DFT results

* PbAl₂O₄ (lead aluminate) (Ama2, orthorhombic): r²SCAN theoretical density 5.42 g/cm³, energy above the convex hull of competing phases 5 meV per atom, crystal binding energy relative to isolated atoms 5.77 eV/atom; vs experiment: PbAl2O4 (P21): density 5640 kg/m³
* Co₄Pd₂Ni (R3m, rhombohedral): r²SCAN volume 12.1 A^3/atom